First-principles data

[HSE06] AgBiCl2S in Cmcm, Cl_i: E(-1/+1) - E_VBM = 0.86 eV, E_CBM - E(-1/+1) = 1.10 eV